Simulation summary

DFT-HSE06 gives orthorhombic RuBa3N3 [#63] a calculated min. direct gap of 0.33 eV.
r2SCAN+U predicts that Rb3TlPu2O9 [P-3m1] has an energy above the convex hull of 124 meV/atom and a crystal density of 7.09 g/cm³.
r2SCAN with the coupling to phonons predicts that cubic Be2Ni [#227] (spin-orbit: if heavy) has a γ (r2SCAN, with SOC correction if any) of 6.21 mJ/(mol K²).
OFR2 predicts that hexagonal Ti3Zr3Ge2Si [#189] has an electronic density of states near the Fermi level (within about 0.2 eV) of 0.602 states/eV per atom.
DFT-r2SCAN gives rhombohedral Ti2SiN [#166] a magnetization M of 0.00 μ_B/atom.
r2SCAN+rVV10 with HSE06 band edges predicts that the point defect v_{Te} in monoclinic Y4GeTe4 [#12] (site 4i at 0.4 0 0.6, in the growth that favours it most) (remark: further charges may be stable) has a formation energy E_f of the defect with charge +2 for a Fermi level at the top of the valence band of 1.56 eV, a formation energy E_f of the defect with charge +1 for a Fermi level at the top of the valence band of 1.71 eV and a formation energy E_f of the defect with charge 0 for a Fermi level at the top of the valence band of 1.87 eV.
DFT-r2SCAN gives the (110) surface of CuAlO2 [Pna21] a surface energy γ of 1.14 J/m^2.
DFT-r2SCAN predicts that a (100) slab of monoclinic Ni2Co [#15] (8.0 Å film) has a calculated electronic band gap of 0.00 eV.
DFT-HSE06 gives orthorhombic SnHfSe3 [#62] a calculated electronic band gap of 1.33 eV.
r2SCAN+rVV10 predicts that WS2(0001)/MgF2(101) has an interfacial work of separation of 0.29 J/m^2, a minimum interfacial distance of 2.99 Å and an interface dipole barrier of -0.11 eV.
r2SCAN, from the elastic constants predicts that rhombohedral YGe2Si6O [#166] has a polycrystalline longitudinal sound velocity of 7.22 km s⁻¹, a polycrystalline transverse sound velocity of 4.33 km s⁻¹ and a Debye temperature θD calculated from elastic constants of 527 K.
DFT-r2SCAN gives the 193Ir Mössbauer spectrum of Sr4IrZn3 [Pmm2] a δ(Ir) relative to metallic Ir of 1.57 mm/s.
GW (G0W0 from r2SCAN) predicts that triclinic Ca5Ge3O11 [#2] has a calculated min. direct gap of 6.22 eV, a QP weight at the VBM of 0.78, a spectral weight of the quasiparticle peak at the CBM of 0.85, a bandgap calculated with spin–orbit coupling (SOC) of 6.22 eV and a calculated lowest direct bandgap including spin-orbit interaction of 6.22 eV.
DFT-r2SCAN predicts that rhombohedral Co3Fe4 [#166] has a magnetization of 2.44 T and a P(EF) of -34 %.
DD-r2SCANH with spin-orbit coupling gives orthorhombic TiLa2O5 a DD-r2SCANH minimum direct gap minus fundamental gap of 0.14 eV.
r2SCAN+rVV10 gives GeO [Pmn21] (at 600 K) a 3rd-order/2nd-order force ratio in percent for thermal displacements with classical statistics of 25, a 4ph percentage of the scattering rate of heat-carrying modes of 23 and a wave-like tunneling share of κL in percent of 3.
HSE06+BSE gives KTlBa2Br6 [R3] an Eb (lowest direct exciton) of 1.057 eV, a lowest optically allowed excitonic transition energy of 4.186 eV and a n(589 nm) with excitonic effects of 1.981.
DFT-PBEsol predicts that tetragonal SnZnCuAgSe4 [#82] (remark: without LO-TO splitting) has a highest-frequency Γ mode without LO–TO splitting of 216 1/cm.
r2SCAN+rVV10 shifted to the HSE06 gap gives monoclinic Na2Rb2GeS4 [#15] an optical absorption edge at 1 μm⁻¹ (direct transitions only) of 3.87 eV, a calculated offset of the absorption onset above the band gap of 0.34 eV, an optical absorption edge at 10 μm⁻¹ (direct transitions only) of 4.28 eV, an α_dir(589 nm) of 0.00 per μm and a maximum theoretical PV efficiency for a 0.5-micrometer-thick absorber (direct absorption only) of 0.3 %.
DFT-r2SCAN gives tetragonal CoMnTaTi [#99] an average volume of titanium atoms by Bader partitioning of 9.9 Å^3, an average volume of tantalum atoms by Bader partitioning of 14.6 Å^3, an average volume of manganese atoms by Bader partitioning of 14.9 Å^3 and an average volume of cobalt atoms by Bader partitioning of 15.5 Å^3.
r2SCAN+rVV10 gives Ba2MnGaTe5 [Cmc21] a magnetization M of 0.44 μ_B/atom.
r2SCAN+rVV10 gives tetragonal AuK5O2Te [#123] (at 300 K) a 3rd-order/2nd-order force ratio in percent for thermal displacements with classical statistics of 26, a 4ph percentage of the scattering rate of heat-carrying modes of 16 and a wave-like tunneling share of κL in percent of 7.
PET-OMat-S (machine-learned potential) gives tetragonal PbCoMg [#129] a formation enthalpy of 0.09 eV atom⁻¹.
DFT-r2SCAN gives cubic GaCuAu2 [#225] a formation enthalpy of -0.08 eV atom⁻¹.